Simulation summary

When high-temperature clinoenstatite (magnesium metasilicate) is calculated with rigid-ion Morse (force field), the conventional cell volume (Z = 8) is 441.7 Å³ and the volume per atom is 11.04 Å³. When CuRu5Nb4 [C2/m] is calculated with r2SCAN+rVV10, the conventional cell volume is 302.9 Å³ and the number of formula units Z is 2. When YIn6P7S28 [I-4] is calculated with DFT-r2SCAN, the conventional cell volume is 2122 Å³ and the number of atoms in the cell is 84. When CoNa4PoO6 [P2/c] is calculated with r2SCAN+U, the conventional cell volume is 290.2 Å³ and the number of formula units Z is 2. When ordered K1.5Na0.5NiO4 [P-3m1] is calculated with r2SCAN+U, the conventional cell volume is 214.8 Å³, the number of atoms in the cell is 14 and the volume per atom is 15.34 Å³. We ran DFT-HSE06 on NiAs-type niobium(II) sulfide and found that its conventional cell volume (Z = 2) is 61.03 Å³. When AlIn4Sb5 [I-4] is calculated with PET-MAD-S 1.6 (machine-learned potential), the conventional cell volume is 675.9 Å³ and the number of formula units Z is 2. We ran DFT-r2SCAN on Ca15Eu(O2)16 [Cm] and found that its conventional cell volume is 1162 Å³ and its number of formula units Z is 2. We ran DFT (LDA) on PbSnS2 [P4/mmm] and found that its conventional cell volume (4 atoms) is 96.72 Å³. When gallium(III) molybdate [P21/c] is calculated with r2SCAN+U, the conventional cell volume (Z = 4) is 1062 Å³. We ran DFT-PBE on MnSm3As2 [Pnma] and found that its conventional cell volume is 567.4 Å³ and its number of formula units Z is 4. We ran PBE0 on AuLi5O4 [C2/m] and found that its conventional cell volume (Z = 2) is 202.8 Å³. When rock salt vanadium(IV) carbide is calculated with DFT-PBEsol, the conventional cell volume is 70.40 Å³, the number of atoms in the cell is 8 and the volume per atom is 8.800 Å³. When TaHf3N4 [P4/mmm] is calculated with DFT-HSE06, the conventional cell volume is 90.28 Å³, the number of formula units Z is 1 and the volume per atom is 11.29 Å³. We ran MACE-MPA-0 (machine-learned potential) on Fe3Ir4Ni2Si3 [P-3m1] and found that its conventional cell volume is 153.1 Å³, its number of formula units Z is 1 and its volume per atom is 12.76 Å³. We ran DFT (LDA) on NiMnP [Pnma] and found that its conventional cell volume is 126.0 Å³, its number of formula units Z is 4 and its volume per atom is 10.50 Å³. We ran DFT-r2SCAN on Ca2SrBaO2Te2 [P3m1] and found that its conventional cell volume is 237.0 Å³ and its number of formula units Z is 1. We ran DFT-r2SCAN on In3SeS3 [I-43m] and found that its conventional cell volume is 1304 Å³ and its number of formula units Z is 8. We ran r2SCAN+rVV10 on Sn2GaRbO6 [C2/m] and found that its conventional cell volume is 564.4 Å³ and its number of formula units Z is 4. When AlPt2 [I4/mmm] is calculated with PET-OMat-S (machine-learned potential), the conventional cell volume (6 atoms) is 89.40 Å³. We ran DFT-PBEsol on Sn4S5Se3 [Cm] and found that its conventional cell volume is 582.3 Å³, its number of formula units Z is 2 and its volume per atom is 24.26 Å³. We ran DFT-r2SCAN on TaIrGe [F-43m] and found that its conventional cell volume (12 atoms) is 214.2 Å³ and its volume per atom is 17.85 Å³. We ran HSE06+D3 on Bi6Se2S4Te3 [Cm] and found that its conventional cell volume (Z = 2) is 893.9 Å³. We ran r2SCAN+rVV10 on ZnBi2Te4 [P3m1] and found that its conventional cell volume is 232.5 Å³, its number of formula units Z is 1 and its volume per atom is 33.21 Å³. We ran r2SCAN+U on Ni3Na2KO6 [C2/m] and found that its conventional cell volume is 254.6 Å³ and its number of formula units Z is 2. When D022 Pt3V is calculated with MEAM (force field), the conventional cell volume is 115.9 Å³, the number of formula units Z is 2 and the volume per atom is 14.49 Å³. When SnGd2O5 [P212121] is calculated with r2SCAN+rVV10, the conventional cell volume is 431.0 Å³ and the number of atoms in the cell is 32. We ran DFT-r2SCAN on Rb3AuSn4 [Pmmn] and found that its conventional cell volume (Z = 2) is 636.2 Å³. When IrCoTi2As2 [P-4m2] is calculated with DFT-PBEsol, the conventional cell volume is 93.35 Å³ and the number of atoms in the cell is 6. When Zr2N2O [I4/mmm] is calculated with SevenNet-l3i5+D3(BJ) (machine-learned potential), the conventional cell volume is 180.6 Å³ and the number of atoms in the cell is 10. When GaBNAs [R3m] is calculated with DFT-PBEsol, the conventional cell volume (hexagonal axes, 12 atoms) is 152.6 Å³ and the volume per atom is 12.71 Å³. We ran DFT-PBEsol on SnZn2Co2Ge [Amm2] and found that its conventional cell volume is 184.3 Å³ and its number of formula units Z is 2.